First-principles data

Within PBEsol, NdLiOS in P4/nmm (remark: other calculations of this phase find no net moment) is found to have a magnetic moment per formula unit of 3.0 μB.
Mn2RuSn in I-4m2 was studied in r²SCAN, where its magnetic moment per formula unit equals 0.00 μB.
RbMoSbO6 in Ima2 was studied in HSE06, where its magnetic moment per formula unit equals 0.00 μB.
CdZn2Te2Se in Cmc2_1 was studied in r2SCAN+rVV10, where its magnetic moment per formula unit equals 0.00 μB.